DFT results

| Formula | Symmetry | Method | Surface energy γ of the lowest-energy face in its most stable termination [J/m^2] | Work function of the most stable termination of the lowest-energy surface [eV] |
|---|---|---|---|---|
| Sc8CsGe2S8 | P2/m | r2SCAN meta-GGA | 0.19 | 1.33 |